tetragonal Ta3Mo3N4 (tantalum molybdenum nitride) [No. 99] by PBE -> conventional cell volume (10 atoms) 117.2 Å³, volume per atom 11.72 Å³
orthorhombic Pd5Bi intermetallic [No. 67] by MACE-MPA-0 (machine-learned potential) -> conventional cell volume (24 atoms) 405.1 Å³
trigonal GaAlNP [No. 156] by PBEsol -> conventional cell volume (4 atoms) 61.73 Å³
tetragonal Cs2Mg2PBi [No. 99] by PET-MAD-S 1.6 (machine-learned potential) -> conventional cell volume 199.1 Å³, number of formula units Z 1, volume per atom 33.19 Å³
rhombohedral LaLuP2 (lanthanum lutetium phosphide) [No. 166] by MACE-MPA-0 (machine-learned potential) -> conventional cell volume (hexagonal axes, Z = 3) 289.5 Å³, volume per atom 24.13 Å³
tetragonal Ti2Rh2BiAs (titanium rhodium bismuth arsenide) [No. 115] by PBEsol -> conventional cell volume 108.6 Å³, number of atoms in the cell 6
trigonal SiGe [No. 156] by PET-OMAD-S (machine-learned potential) -> conventional cell volume 169.7 Å³, number of atoms in the cell 8, volume per atom 21.21 Å³
YSc2InN4 [I4/mmm] by MACE-MPA-0 (machine-learned potential) -> conventional cell volume 203.4 Å³, number of formula units Z 2